[r²SCAN] BaIr6Ga12 in R-3m: states at Fermi level with spin-orbit coupling = 0.28 per eV per atom
[r²SCAN] rhombohedral Np3GaNa3S8 in #166: states at Fermi level with spin-orbit coupling = 0.16 per eV per atom
[r²SCAN] tetragonal BiAl3Pd12 in #123: states at Fermi level with spin-orbit coupling = 0.60 per eV per atom
[r²SCAN] monoclinic AlGaAu2 in #14: states at Fermi level with spin-orbit coupling = 0.31 per eV per atom
[r²SCAN] Rh2SnP in P21/c: states at Fermi level with spin-orbit coupling = 0.19 per eV per atom
[r²SCAN] orthorhombic Al3Au2NiZrSc2 in #38: states at Fermi level with spin-orbit coupling = 0.57 per eV per atom
[r2SCAN+U] monoclinic Mn3TlO8 in #12: states at Fermi level with spin-orbit coupling = 0.26 per eV per atom
[r²SCAN] C15 Os2Np: states at Fermi level with spin-orbit coupling = 1.00 per eV per atom
[r²SCAN] Sr2Pt6AlP in R-3m: states at Fermi level with spin-orbit coupling = 0.40 per eV per atom
[r²SCAN] tetragonal MoTa5 in #123: states at Fermi level with spin-orbit coupling = 1.05 per eV per atom
[r²SCAN] Pt6Ge2Si in P-62m: states at Fermi level with spin-orbit coupling = 0.21 per eV per atom
[r²SCAN] tetragonal PdTi10Sb5 in #97: states at Fermi level with spin-orbit coupling = 0.60 per eV per atom
[r²SCAN] Pd4Ag3Bi in I4/mmm: states at Fermi level with spin-orbit coupling = 0.33 per eV per atom
[r2SCAN+U] cubic HfFeBa2O6 in #225: states at Fermi level with spin-orbit coupling = 0.14 per eV per atom
[r²SCAN] tetragonal Pt5CaAs in #123: states at Fermi level with spin-orbit coupling = 0.36 per eV per atom
[r²SCAN] hexagonal SnIrY in #189: states at Fermi level with spin-orbit coupling = 0.64 per eV per atom
[r²SCAN] orthorhombic Sn6Rh6Sr in #71: states at Fermi level with spin-orbit coupling = 0.31 per eV per atom
[r²SCAN] tetragonal SnIr4Y2Ge3 in #115: states at Fermi level with spin-orbit coupling = 0.46 per eV per atom
[r²SCAN] orthorhombic Nb2Hf3B6 in #65: states at Fermi level with spin-orbit coupling = 0.28 per eV per atom, cohesive energy with spin-orbit coupling = 7.07 eV/atom
[r²SCAN] orthorhombic Zn6Au6Sc in #71: states at Fermi level with spin-orbit coupling = 0.33 per eV per atom
[r²SCAN] Li2CrPaSe4 in P2/m: states at Fermi level with spin-orbit coupling = 0.29 per eV per atom
[r²SCAN] hexagonal Au2Ba in #191: states at Fermi level with spin-orbit coupling = 0.33 per eV per atom
[r2SCAN+rVV10] rhombohedral antimony selenide in #166: states at Fermi level with spin-orbit coupling = 0.00 per eV per atom
[r²SCAN] Ta3Ru2Rh in P4/mmm: states at Fermi level with spin-orbit coupling = 0.62 per eV per atom, cohesive energy with spin-orbit coupling = 7.07 eV/atom